Simulation summary

Formula; Symmetry; Functional; Result
BaSn(BO3)2; R-3; r2SCAN, of the electrons alone, at long wavelengths; "birefringence 0.104; RI 1.748"
tantalum niobium nitride TaNbN; P3m1; PBEsol; Debye temperature ΘD from the average sound velocity 462.9 K